First-principles data

In₆Ga₂Bi (No. 12) by DFT (r2SCAN) → E_coh 2.42 eV atom⁻¹, DOS at the Fermi level 0.41 per eV per atom, bare electronic specific heat coefficient γ 8.64 mJ/(mol K²), crystal density 7.39 g/cm^3, energy of formation including the spin-orbit interaction 0.066 eV atom⁻¹